CaCuO₂ (space group P4/mmm), vacancy-mediated oxygen self-diffusion, ion charge: -2, path: the easiest that leads in all three directions
functional: r2SCAN on a learned potential's paths
migration barrier in all three directions: 1.00 eV

Sr3YAl8 (space group R3m), Al migration by the interstitial mechanism, path: the easiest that leads in all three directions
functional: r2SCAN on a learned potential's paths
migration barrier in all three directions: 0.62 eV

Cu₂ZrIn (space group Fm3̄m), interstitial copper diffusion, path: the easiest that leads in all three directions
functional: r2SCAN on a learned potential's paths
migration barrier in all three directions: 0.14 eV